DFT results

rhombohedral Mg$_{2}$ScTaO$_{6}$ [R3, rhombohedral] was studied in HSE06, where its theoretical electronic band gap equals 6.1 eV.

Nitrogen incorporated on the sulfur sublattice (N$_{S}$) in orthorhombic YMgInS$_{4}$ [Imma, orthorhombic] (on the 8i (0.24, 0.25, 0.01) site) was studied in DD-RSH-CAM, where its (+3/+2) charge transition level above the VBM equals 0.92 eV, its (+3/+2) charge transition level below the CBM equals 1.30 eV, its (+2/-1) charge transition level above the VBM equals 1.08 eV and its (+2/-1) charge transition level below the CBM equals 1.14 eV.

Within r2SCAN+rVV10, triclinic C$_{11}$H$_{8}$BrN$_{3}$O [P-1, triclinic] is found to have an electron m* (∥ b) of 2.3 m₀ and a m$_{e}$* at 2° from a of 24 m₀.

Rb2PbIn2O6 [C2/m] was studied in r2SCAN, where its In-site V$_{zz}$ equals 7.27 ×10²¹ V/m², its EFG asymmetry (In) equals 0.09, its size of the In NMR quadrupolar coupling C$_{Q}$ equals 136 MHz and its highest pure quadrupole resonance frequency of indium equals 22.6 MHz.